When Zr4AlN2 (space group Cmcm, no. 63) is calculated with r²SCAN, the unit cell volume (Z = 4) is 459.2 Å³.
We ran GGA-PBEsol on In2Ga2PSb3 (space group P3m1, no. 156) and found that its volume of the conventional unit cell is 233.6 Å³ and its number of formula units Z is 1.